With DFT-PBEsol, we obtain for Cu₂InGaO₄ [Pmma, orthorhombic] a unit cell volume of 196.2 Å³, a number of formula units Z of 2 and a volume per atom of 12.26 Å³.

Calculations on ordered PtSe₀.₂₅S₀.₇₅ [I-42m, tetragonal] with SG4 yield a unit cell volume of 302.9 Å³ and a number of atoms in the cell of 16.

Calculations on BaSrSn₄As₄ [P2/m, monoclinic] with r2SCAN+rVV10+SOC yield a unit cell volume of 283.3 Å³ and a number of formula units Z of 1.

With SevenNet-0 (machine-learned potential), we obtain for ScGeSbTe₄ [Cmme, orthorhombic] a unit cell volume (Z = 4) of 865.5 Å³.

Calculations on Ba₂Pt₂Ga₃Sn [P1, triclinic] with DFT-PBEsol yield a unit cell volume (8 atoms) of 190.8 Å³.

With PBE+D3(BJ), we obtain for Ga₂YB₃N₆ [P3m1, trigonal] a unit cell volume of 129.9 Å³ and a number of formula units Z of 1.

Calculations on Ca₃LaGaSb₄ [Cmc2₁, orthorhombic] with DFT-r2SCAN yield a unit cell volume of 1126 Å³ and a number of formula units Z of 4.

Calculations on PbAs₂I₈ [P-1, triclinic] with r2SCAN+rVV10 yield a unit cell volume of 438.6 Å³ and a number of formula units Z of 1.

With MACE-MPA-0 (machine-learned potential), we obtain for BaFeO₃ [Pm-3m, cubic] a unit cell volume of 65.38 Å³ and a number of formula units Z of 1.

Calculations on C₂₂Cl₁₄ [C2/m, monoclinic] with rVV10 yield a unit cell volume (72 atoms) of 1261 Å³.

With DFT-PBEsol, we obtain for ordered LaGa₀.₅Al₀.₅O₃ [P4/mmm, tetragonal] a unit cell volume of 111.6 Å³ and a number of atoms in the cell of 10.

With EAM (force field), we obtain for WMoCuAl5 [P4/mmm] a unit cell volume (Z = 1) of 129.0 Å³.